Computed values

crystal; space group; theory; result
Pt2Bi3Te; P-3m1; r2SCAN+rVV10; "hull distance 22 meV per atom; E_coh per atom 4.03 eV per atom; D(E_F) 0.43 per eV per atom; γ_bare 6.12 mJ/(mol K²); theoretical density 12 g/cc; E_form (SOC) -0.269 eV per atom"
NiRhAu2; P4mm; r2SCAN meta-GGA; "hull distance 66 meV per atom; E_coh per atom 4.17 eV per atom; D(E_F) 0.62 per eV per atom; γ_bare 5.80 mJ/(mol K²); theoretical density 15.4 g/cc; E_form (SOC) 0.056 eV per atom"
CuCo₄Nb; F-43m; r2SCAN meta-GGA; "hull distance 62 meV per atom; E_coh per atom 4.85 eV per atom; D(E_F) 1.06 per eV per atom; γ_bare 15.00 mJ/(mol K²); theoretical density 8.93 g/cc"
ordered Hg₀.₅Zn₀.₅Se; P-4m2; r2SCAN+rVV10; "vibrational contribution to the entropy at 50 K 18.4 J/(mol K); vibrational contribution to the entropy at 100 K 38.8 J/(mol K); vibrational contribution to the entropy at 200 K 67.8 J/(mol K); vibrational contribution to the entropy at 298 K 86.4 J/(mol K); vibrational contribution to the entropy at 600 K 120.6 J/(mol K); vibrational contribution to the entropy at 1000 K 146.0 J/(mol K)"
Sc₄S₃; Cmmm; r2SCAN meta-GGA; "hull distance 10 meV per atom; E_coh per atom 5.38 eV per atom; D(E_F) 0.47 per eV per atom; γ_bare 7.77 mJ/(mol K²); theoretical density 3.42 g/cc"
PtRu₅V₆; Cmmm; r2SCAN meta-GGA; "hull distance 86 meV per atom; D(E_F) 0.96 per eV per atom; γ_bare 27.1 mJ/(mol K²); theoretical density 10.16 g/cc; E_form (SOC) -0.301 eV per atom"
TiRuNiAl; P4mm; r2SCAN meta-GGA; 298.15 K entropy 104.36 J/(mol K)
Ga₃RhSr₄; Pmm2; r2SCAN meta-GGA; "hull distance 43 meV per atom; E_coh per atom 3.12 eV per atom; D(E_F) 0.62 per eV per atom; γ_bare 11.68 mJ/(mol K²); theoretical density 4.61 g/cc"